DFT results

At the r²SCAN level, PtCuSr3O6 (No. 15) (evaluated at temperature T = 300 K) shows an a-axis lattice thermal conductivity of 5.4 W m-1 K-1, a phonon thermal conductivity along b of 3.9 W m-1 K-1 and a phonon thermal conductivity parallel to c of 6.0 W m-1 K-1.

According to HSE, an O interstitial paired with C incorporated on the Si sublattice (O(i)–C(Si)) in low quartz (silica) has a transition level ε(+/0) measured from the VBM of 1.72 eV and a transition level ε(+/0) measured down from the CBM of 6.06 eV.

According to r²SCAN, Mn2CrGeC (No. 63) has an enthalpy of formation of -0.1 eV per atom.

According to r²SCAN+rVV10 with HSE06 band edges, Tm incorporated on the Dy sublattice (TmDy) in DyRbS2 (No. 166) (at the chemical potential limit most favorable to the defect) has an E_f(q = +2, EF = E_VBM) of 0.60 eV, an E_f(q = +1, EF = E_VBM) of 0.02 eV and an E_f(q = 0, EF = E_VBM) of 0.02 eV.